Calculated properties

According to GGA-PBEsol, Cd₂SeTe [P3m1, no. 156] has a volume of the conventional unit cell of 124.7 Å³ and a number of formula units Z of 1.
According to GGA-PBEsol, Zr₂Ir₃Ga₂ [R3̄m, no. 166] has a volume of the conventional unit cell (hexagonal axes, Z = 3) of 361.5 Å³ and a volume per atom of 17.22 Å³.
According to r²SCAN, Ba₂Ag₆Zn₃ [P6̄2m, no. 189] has a cell volume V of 256.5 Å³ and a number of formula units Z of 1.
According to RPBE, 4H-ZnSe [P63mc] has a volume of the conventional unit cell (8 atoms) of 195.9 Å³.
According to vdW-DF2, NaSr₂CsCl₆ [R3, no. 146] has a volume of the conventional unit cell (hexagonal axes) of 1026 Å³ and a number of formula units Z of 3.
At the HSE level, Ba₃Al₂Sb₄ [Pnma, no. 62] shows a cell volume V of 1263 Å³ and a number of formula units Z of 4.
At the r2SCAN+rVV10 level, Zr₂Si₃Te [Cmcm, no. 63] shows a cell volume V of 469.0 Å³, a number of formula units Z of 4 and a volume per atom of 19.54 Å³.
At the MS2 level, C14 TiMn₂ shows a volume of the unit cell of 153.6 Å³ and a number of atoms in the cell of 12.
According to r2SCAN+rVV10, YTe₅ [Cmcm, no. 63] has a volume of the conventional unit cell (Z = 4) of 756.5 Å³ and a volume per atom of 31.52 Å³.
According to r²SCAN, Zn₃BeO₄ [Pmn2₁, no. 31] has a volume of the conventional unit cell of 165.3 Å³, a number of formula units Z of 2 and a volume per atom of 10.33 Å³.
According to DFT-LDA, ZrTiSe4 [P-4m2] has a unit cell volume (6 atoms) of 128.5 Å³ and a volume per atom of 21.42 Å³.
At the SevenNet-0 (machine-learned potential) level, ZnPtF₆ [R3̄m, no. 166] shows a conventional cell volume (hexagonal axes) of 470.7 Å³ and a number of atoms in the cell of 24.
According to HSE, MgIn₂SnN₄ [Pmm2, no. 25] has a unit cell volume (8 atoms) of 111.8 Å³.
At the r2SCAN+U+rVV10 level, W₂HI₂Br₃ [Ama2, no. 40] shows a volume of the unit cell (32 atoms) of 977.9 Å³.
According to r²SCAN, CsUO3Cl [P21/m] has a cell volume (Z = 2) of 277.7 Å³.
At the RPBE level, K₂SbNbO₆ [Fm3̄m, no. 225] shows a unit cell volume (40 atoms) of 540.0 Å³ and a volume per atom of 13.50 Å³.
At the r²SCAN level, PdAuSn8 [C222] shows a conventional cell volume (Z = 2) of 495.6 Å³.
At the AM05 level, B2 LaMg shows a unit cell volume (2 atoms) of 60.34 Å³.
According to r²SCAN, LaDyRu₂Si₂ [P4/nmm, no. 129] has a volume of the unit cell of 245.8 Å³, a number of formula units Z of 2 and a volume per atom of 20.48 Å³.
At the OFR2 level, Mo₂IrPt₅ [Amm2, no. 38] shows a cell volume of 239.4 Å³ and a number of atoms in the cell of 16.
According to r²SCAN, CaY₂In₂ [P4/mbm, no. 127] has a cell volume V (10 atoms) of 294.2 Å³.
At the r²SCAN level, LaOsSi [P4/nmm, no. 129] shows a unit-cell volume (6 atoms) of 130.7 Å³.
According to r²SCAN, Mg₂HfTiO₆ [R3, no. 146] has a unit-cell volume (hexagonal axes) of 322.5 Å³ and a number of atoms in the cell of 30.
At the PET-OMAD-S (machine-learned potential) level, SrSnN [P4/nmm, no. 129] shows a unit cell volume of 123.2 Å³ and a number of atoms in the cell of 6.